RbPuTeBr₂ in Cmcm was studied in r²SCAN+rVV10, where its net magnetization equals 1.00 Bohr magnetons per atom.